Calculated properties

Y$_3$Co$_3$Al$_4$ (space group Pnma, orthorhombic) by r²SCAN -> volume per atom 18.0 A^3/atom
CuNiF$_4$ (space group Cmmm, orthorhombic) by r²SCAN+U -> ΔE to next VB (same spin) 1.15 eV, absolute VBM↑–VBM↓ separation 0.61 eV
a-Si–B–Y–O–N (21.3 at.% Si, 14.2 at.% B, 6.3 at.% Y, 28.6 at.% O and 29.7 at.% N) by r²SCAN+rVV10 (remark: a learned potential made the glass) -> density 3.075 g/cm^3, modulus of elasticity 128.898 GPa, avg. CN of cations 4.024, average bond length 1.792 Å, ΔE$_{form}$ -1.991 eV/atom
Ti$_2$InN (space group R$\bar{3}$m, rhombohedral) by AM05 -> volume per atom 14.1 A^3/atom
R-3m NaTmS2(10-14) on Pnma LaInO3(100) by r²SCAN+rVV10 with HSE06 band edges (remark: 4f levels left out) -> barrier height for holes going from NaTmS$_2$ to LaInO$_3$ 1.46 eV, barrier height for electrons going from LaInO$_3$ to NaTmS$_2$ 0.276 eV
Ag$_3$CuS$_2$ (space group I4$_1$/amd, tetragonal) by r²SCANh -> calculated lowest direct bandgap 1.04 eV; vs experimental value: band gap 1.05 eV (tetragonal, 298 K, direct, approximate value)
Cd$_2$HfO$_4$ (space group C2/m, monoclinic) by GGA-PBEsol -> electron effective mass 0.27 m0
monoclinic rubidium tantalate, W$_{\mathrm{Ta}}$, atomic position 4i: 0.26, 0, 0.7 by r²SCAN with HSE06 band edges -> number of unpaired electrons per defect of charge +1 0.00, number of unpaired electrons per defect of charge 0 1, number of unpaired electrons per defect of charge -1 0.00
gamma-magnesium orthogermanate, pressurized to 7.5 GPa by HSE -> calculated band gap 5.60 eV; vs experimental value: Mg2GeO4 (spinel, Fd-3m): optical gap 5.1 eV (film, spectroscopic ellipsometry)
Ba$_3$MnTa$_2$O$_9$ (barium manganese tantalate) (space group P$\bar{3}$m1, trigonal), T/K = 300 by r²SCAN+U -> lattice heat conductivity 4.3 W/m-K, κ$_L$ (isotopically pure) 4.3 W/m-K, lattice contribution to the thermal conductivity with 100 nm grains 3.4 W/m-K, lattice thermal diffusivity 1.8 mm²/s, isochoric volumetric heat capacity 2.43 MJ/(m³ K), anharmonic phonon linewidth as a percentage of phonon frequency (weighted by heat capacity) 2.1
Li4WO5 (space group P-1) by r²SCAN -> lithium phonon band centre 356 cm^-1, tungsten phonon band centre 187 cm^-1, oxygen phonon band centre 458 cm^-1
Mg$_4$Rh$_2$In$_3$ (space group C2/m, monoclinic) by r²SCAN -> bulk resistivity times mean free path along the axis where the product is largest 18.9 ×10⁻¹⁶ Ω m²
Ca2ScPt7Si3 (space group I-4m2) by r²SCAN -> incompressibility 153 GPa
BaSrMgBi$_2$ (space group Cmc2$_1$, orthorhombic) by r²SCAN+rVV10 -> E_above_hull 0.0 meV atom⁻¹, atomization energy per atom 3.24 eV/atom, density 6.00 g/cm^3, SOC-corrected formation energy -1.001 eV/atom
Ca$_3$Ta$_4$O$_{12}$F$_2$ (space group R$\bar{3}$m, rhombohedral) by r²SCAN -> shear modulus G 97 GPa, modulus of elasticity 239 GPa
PNF$_2$ (space group Cmc2$_1$, orthorhombic), self-trapped electron polaron by r²SCAN+rVV10 -> self-trapping energy 1.86 eV, energy level below the conduction band minimum 5.35 eV, lattice distortion energy 3.49 eV, migration barrier 1.39 eV
BiSeI (bismuth selenoiodide) (space group Pnma, orthorhombic) by HSE06+SOC -> undoped Seebeck coefficient at 900 K -330 μV K⁻¹
MgCu4In (space group F-43m) by r²SCAN -> transition temperature T$_c$ calculated with μ* set to 0.10 0.37 K, transition temperature T$_c$ calculated with μ* set to 0.16 0.00 K
RbAgRuCl$_6$ (space group C2, monoclinic) by r²SCAN+rVV10 -> Cl 3p orbital occupancy per atom 5.4, DOS-weighted average of E − E$_{VBM}$ over occupied Cl 3p states -2.98 eV
Ag$_3$Ga$_2$BiSe$_6$ (space group C2/m, monoclinic) by PET-OMAD-S (machine-learned potential) -> incompressibility 68 GPa
Y2Ir5B4 (space group Fmmm) by r²SCAN -> incompressibility 232 GPa
(H$_5$O$_2$)$_2$(SO$_4$) (space group P$\bar{4}$2$_1$c, tetragonal) by r²SCAN+rVV10 -> EFG tensor eigenvalue V$_{zz}$ for S 0.114 ×10²¹ V/m², η$_Q$(S) 0.00, unsigned quadrupole coupling constant (QCC) of S 0.192 MHz, highest nuclear quadrupole resonance frequency of sulfur 0.096 MHz
Ca2Ce2H9 (space group I4/mmm) by r²SCAN (remark: the crystal is unstable) -> energy required to liberate one H$_2$ molecule 0.52 eV per molecule
BeMn$_3$Se$_4$ (space group R3m, rhombohedral) by GGA-PBEsol (remark: not the ground state) -> volume per atom 22.3 A^3/atom